Calculated properties

Compound, Symmetry, Case, Method, Result
Pd5Zr, C2/m, -, r²SCAN, ΔE_hull 18 meV atom⁻¹; cohesion energy 4.96 eV per atom; DOS at the Fermi level 0.38 per eV per atom; γ_bare 5.34 mJ/(mol K²); ρ_calc 10.99 g/cm^3
Al2Ni7Ba3, R-3m, -, r²SCAN, ΔE_hull 221 meV atom⁻¹; cohesion energy 3.89 eV per atom; DOS at the Fermi level 0.57 per eV per atom; γ_bare 16.2 mJ/(mol K²); ρ_calc 6.47 g/cm^3
Pt6Ni2LaCaB2, Cmmm, -, r²SCAN, ΔE_hull 40 meV atom⁻¹; cohesion energy 5.89 eV per atom; DOS at the Fermi level 0.46 per eV per atom; γ_bare 13.0 mJ/(mol K²); ρ_calc 13.28 g/cm^3; spin-orbit-corrected formation energy per atom -0.721 eV per atom
InCoRuSc, F-43m, -, PBEsol+DMFT, Sommerfeld coefficient 13.176 mJ/(mol K²)
MoTa5CN5, P3m1, -, PBEsol+DMFT, Sommerfeld coefficient 6.06 mJ/(mol K²)
Ni5Ir, Cmmm, -, PBEsol+DMFT, Sommerfeld coefficient 42.426 mJ/(mol K²)
Pd, R-3m, "(0001)-oriented surface, 4.5 Å thin film", PBEsol+DMFT, Sommerfeld coefficient 7.593 mJ/(mol K²)
Ga2PdHf, P4/mmm, -, PBEsol+DMFT, Sommerfeld coefficient 4.028 mJ/(mol K²)
Nb2CSe2, R-3m, -, PBEsol+DMFT, Sommerfeld coefficient 2.860 mJ/(mol K²)
AlBa2Ge2, C2/m, -, r²SCAN, ΔE_hull 51 meV atom⁻¹; cohesion energy 3.67 eV per atom; DOS at the Fermi level 0.44 per eV per atom; γ_bare 5.15 mJ/(mol K²); ρ_calc 4.78 g/cm^3
PdAg2O2, Immm, -, r²SCAN, heat capacity at constant volume (50 K) 40.5 J/(mol K); heat capacity at constant volume (100 K) 67.0 J/(mol K); heat capacity at constant volume (200 K) 96.0 J/(mol K); heat capacity at constant volume (298 K) 109.0 J/(mol K); heat capacity at constant volume (600 K) 120.5 J/(mol K); heat capacity at constant volume (1000 K) 123.0 J/(mol K)
Ta4FeIr3, I4/mmm, -, PBEsol+DMFT, Sommerfeld coefficient 18.752 mJ/(mol K²)